Computed values

Calculations on CuCo₃Sn₂S₈ in Imm2 (at 300 kelvin) with r2SCAN meta-GGA (remark: metallic, and in good metals electrons carry most of the heat; the lattice part leaves out scattering by electrons, so may be too high) yield a lattice thermal conductivity of 7.1 W/(m K), an isotopically pure lattice thermal conductivity of 7.2 W/(m K), a lattice thermal conductivity in 100 nm grains of 3.3 W/(m K), a lattice thermal diffusivity of 3.4 mm²/s, an isochoric heat capacity of 2.08 MJ/(m³ K) and a heat capacity weighted anharmonic linewidth percent of frequency of 1.4.
With r2SCAN+rVV10, we obtain for CuZnMnSnSe₄ in I4̄ a shear modulus of 11.6 GPa, a Young's modulus of 32.6 GPa, a Poisson ratio of 0.40, a density of 5.23 g/cm³, a hydrostatic bulk modulus of 56.4 GPa and a universal anisotropy index of 0.14.
Calculations on Y3Co4B4C3 in I4/mmm with r2SCAN meta-GGA yield an elastic constant (C11) of 299 GPa, an elastic constant (C12) of 134 GPa, an elastic constant (C13) of 98.0 GPa, an elastic constant (C33) of 291 GPa, an elastic constant (C44) of 67.5 GPa and an elastic constant (C66) of 143 GPa.
With MACE-MPA-0 (machine-learned potential), we obtain for Zr₂AlO₅ in Cmcm (remark: without LO-TO splitting) a top optical phonon of 633 cm⁻¹.
Calculations on HgCrBr₃ in R3̄ with r2SCAN+U+rVV10 yield a site moments (Cr) of 2.93 μB and a site moments (Br) of -0.06 μB.
With r2SCAN + SOC, we obtain for ScZrFeCo in F-43m an orbital moments (spins along c, Co) of 0.044 μB and an orbital moments (spins along a, Co) of 0.043 μB.
Calculations on β-Ga₂O₃(001) covered by Nb₃Os with r2SCAN with HSE06 band edges (remark: this method failed its lab check) yield an electron barrier of 0.05 eV and a hole barrier of 4.13 eV.
With MACE-MPA-0 (machine-learned potential), we obtain for Pt2Ni2GeSi in P4mm a volume of 13.4 Å³ per atom.
Calculations on holes in BaSrAg2S2F2 in P4mm with HSE06 + SOC yield a highest power factor over relaxation time (300 K) of 16 ×10¹⁰ W/(m K² s), a highest power factor over relaxation time (600 K) of 28 ×10¹⁰ W/(m K² s) and a highest power factor over relaxation time (900 K) of 36 ×10¹⁰ W/(m K² s).
With r2SCAN meta-GGA, we obtain for Ba₂Ir₂Sn₂N in C2/m a plasma frequency of 3.72 eV, a rms Fermi velocity of 4.95 ×10⁵ m/s, a resistivity times mean free path of 19.3 ×10⁻¹⁶ Ω m², a lowest plasma frequency of 2.18 eV, a highest plasma frequency of 4.49 eV and a resistivity times mean free path along best axis of 14.8 ×10⁻¹⁶ Ω m².
With r2SCAN+rVV10, we obtain for Bi4O5S in Pcc2 a net moment of 0.00 μB per atom.
With r2SCAN meta-GGA, we obtain for Mg₂Au₃Ag₄ in C2/m a volume of 17.3 Å³ per atom.
With r2SCAN+rVV10, we obtain for Ag₂GaAlTe₄ in I4̄ a computed band gap of 1.19 eV.
Calculations on nickel antimony sulfide in Pmn2₁ with r2SCAN meta-GGA yield an energy of formation of -0.34 eV per atom.
With r2SCAN+rVV10, we obtain for yttrium chloride in C2/m (at 300 kelvin) a frequency below which heat is carried (50%) of 34 cm-1 and a frequency below which heat is carried (90%) of 106 cm-1.
With r2SCAN meta-GGA, we obtain for UTaC₂ in R3̄m a volume of 12.9 Å³ per atom.
With CHGNet 0.3.0+D3(BJ) (machine-learned potential), we obtain for zinc selenide in P3m1 (with the lattice vectors of ZnS) a lowest optical phonon at the zone centre (negative if imaginary) of -39.76 cm⁻¹.
Calculations on the O 1s core level of lithium niobite in P6₃/mmc (reference: IrO2, in space group 136) with r2SCAN meta-GGA yield a binding energy from the valence band top of 530.98 eV, a binding energy shift of 0.98 eV, an initial state part of the shift of -0.11 eV and a screening part of the shift of 1.09 eV.
Calculations on Al₀.₉₅Si₀.₀₅O₁.₀₅N₀.₃₁ glass with r2SCAN+rVV10 (remark: a learned potential made the glass; this method failed its lab check; its conductivities tend to be low) yield a Allen-Feldman thermal conductivity at 300 K of 1.52 W/(m K) and a thermal diffusivity at 300 K of 0.634 mm²/s.
Calculations on Ti5In3 in Cmmm with HSE12s yield a density of states within about 0.2 eV of the Fermi level of 0.794 states/eV per atom.
Calculations on a film of LaS(100) on Rh₂S₃(100) with r2SCAN+rVV10 with HSE06 band edges (remark: this method failed a lab check: a barrier's change between two metals on one substrate) yield an electron barrier of 0.50 eV and a hole barrier of 0.64 eV.
Calculations on MnAl₄ in I4/m (double counting: fixed, kelvin: 600) with r2SCAN+DMFT at 600 K with a fixed double counting, paramagnetic yield a paramagnet's gap by DMFT of 0.0 eV and a largest instantaneous local moment along one axis by DMFT of 2.32 μB.
With r2SCAN meta-GGA, we obtain for CaMg5S6 in C2/m a field gradient Vzz (Ca) of 0.28 ×10²¹ V/m², a field gradient's asymmetry (Ca) of 0.53, a quadrupole coupling size (Ca) of 0.278 MHz and a highest NQR line (Ca) of 0.058 MHz.
With r2SCAN meta-GGA, we obtain for Y₄AlS₃ in Cmmm an interband ε2 (0.5 eV) of 28, an interband ε2 (0.75 eV) of 22, an interband ε2 (1 eV) of 20, an interband ε2 (1.25 eV) of 17, an interband ε2 (1.5 eV) of 13 and an interband ε2 (2 eV) of 10.
Calculations on cubic gallium arsenide with r2SCAN meta-GGA yield a mean lattice thermal conductivity at 300 K of 44.05 W/(m K) and a mean lattice thermal conductivity at 300 K with a single isotope of each element of 45.20 W/(m K). In experiments on it, the thermal conductivity is 0.45 W/(cm K), or 45 W/(m K) (zincblende).
With r2SCAN meta-GGA, we obtain for LaYRhPt in Amm2 a permittivity at 633 nm (ε1) of 2.1 and a permittivity at 633 nm (ε2) of 21.
With r2SCAN+U, we obtain for LiVO₂ in C2/m (at 600 kelvin) a frequency below which heat is carried (50%) of 157 cm-1 and a frequency below which heat is carried (90%) of 440 cm-1.
Calculations on La₂Pd₃CuAl₄ in P4̄m2 with r2SCAN meta-GGA yield a volume of 19.5 Å³ per atom.
Calculations on Ca₂CeWO₆ in R3̄ with r2SCAN+U yield an electron density of states mass of 2.2 m_e, an effective density of conduction states at 300 K of 8e+19 per cm³, a distance to the next conduction band of its spin of 0.00 eV, a distance to the conduction bottom of the other spin of 0.40 eV, a hole density of states mass of 27 m_e and an effective density of valence states at 300 K of 3.5e+21 per cm³.
With r2SCAN meta-GGA, we obtain for Mn₂ZnN in C2/m a nearest neighbours (Mn–N) of 1.98 Å and a nearest neighbours (Mn–Zn) of 2.69 Å.
With r2SCAN meta-GGA, we obtain for Ni5AlP2 in Immm a reflectance (450 nm) of 43 %, a reflectance (550 nm) of 53 %, a reflectance (633 nm) of 58 % and a reflectance (650 nm) of 60 %.
Calculations on Ba₂Mg₅Zn₃ in Ibam with r2SCAN meta-GGA yield a resistivity times mean free path along worst axis of 30.9 ×10⁻¹⁶ Ω m².